Computed values

BaPdS₂ [#63] by SevenNet-0 (machine-learned potential) => conventional cell volume 415.9 Å³, number of atoms in the cell 16
HgPd2F6 [P21/m] by DFT (r2SCAN) => conventional cell volume 276.7 Å³, number of atoms in the cell 18
AuCuPdSn [#40] by DFT (r2SCAN) => conventional cell volume (16 atoms) 262.6 Å³, volume per atom 16.41 Å³
Pt₄S₃Se₃Te₂ [#6] by PBE+D3(BJ) => conventional cell volume 239.5 Å³, number of formula units Z 1
YReNSeF2 [P-1] by r2SCAN+rVV10 => conventional cell volume (Z = 8) 791.0 Å³
Ta₃SnS₆ [#193] by DFT-PBEsol => conventional cell volume 412.0 Å³, number of atoms in the cell 20, volume per atom 20.60 Å³
Hf3S4Se2 [C2/m] by PET-OMat-S+D3(BJ) (machine-learned potential) => conventional cell volume 405.8 Å³, number of formula units Z 2, volume per atom 22.55 Å³
Fr2KI3 [P-3m1] by hybrid DFT (HSE06) => conventional cell volume 680.7 Å³, number of atoms in the cell 12
NbTc2N2 [R-3m] by vdW-DF-cx => conventional cell volume (hexagonal axes) 163.2 Å³, number of atoms in the cell 15, volume per atom 10.88 Å³
InGaAlAs₃ [#156] by DFT-PBE => conventional cell volume (12 atoms) 306.9 Å³, volume per atom 25.58 Å³
Zr₂Al₃ [#43] by DFT (r2SCAN) => conventional cell volume 744.0 Å³, number of formula units Z 8
tetragonal SrTiO3 [I4/mcm] by MACE-MPA-0 (machine-learned potential) => conventional cell volume 245.0 Å³, number of formula units Z 4
Sb₂SO₆ [#15] by MACE-MPA-0+D3(BJ) (machine-learned potential) => conventional cell volume (Z = 4) 500.3 Å³, volume per atom 13.90 Å³
BiScNb₂O₈ [#5] by DFT (r2SCAN) => conventional cell volume (Z = 2) 290.4 Å³, volume per atom 12.10 Å³
Ga₃Al₂As₂P₃ [#22] by DFT (r2SCAN) => conventional cell volume (40 atoms) 851.5 Å³
ZnBi₂F₈ [#12] by hybrid DFT (HSE06) => conventional cell volume (Z = 2) 326.5 Å³